Computed values

When Cr2HfS4 (C2/m, monoclinic) is calculated with r2SCAN + spin-orbit coupling, the spin magnetization is 0.66 T.
When glassy Si0.76P0.16B0.08O2.04 is calculated with r2SCAN+rVV10 (remark: a learned potential made the glass), the mass density ρm is 2.245 g/cm^3, the modulus of elasticity in tension is 53.639 GPa, the average coordination number of the cations is 3.944, the average bond length d_avg is 1.593 Å and the formation energy E_f is -2.795 eV per atom.